| Compound | Space group | Theory | Density-of-states mass of the holes by G0W0 [mₑ] |
|---|---|---|---|
| Ba3Hf2O7 | I4/mmm | G₀W₀@r2SCAN, with spin-orbit coupling where it matters, at 300 K | 6.63 |
| Na2MgGeO4 | Pc | G₀W₀@r2SCAN, with spin-orbit coupling where it matters, at 300 K | 7.15 |